Computed values

HSE06 gives Na$_3$V$_5$O$_{12}$ (space group C2/c) a band gap by HSE06 of 2.10 eV. HSE06 predicts that Ba$_3$FeRuO$_7$ (space group I4mm) has a band gap by HSE06 of 0.28 eV. HSE06 predicts that CoReO₄Br (space group P6₃mc) has a band gap by HSE06 of 3.04 eV. HSE06 gives UO3 (space group P63/mmc) a band gap by HSE06 of 2.60 eV. Experiment gives UO3 (phase not stated) a band gap of 2.3 eV. HSE06 gives CrCl (space group P4/nmm) a band gap by HSE06 of 1.07 eV. HSE06 gives VSiF$_6$ (space group R-3) a band gap by HSE06 of 5.02 eV. HSE06 gives ZnBe(SeCN)$_4$ (space group P2$_1$) a band gap by HSE06 of 4.42 eV.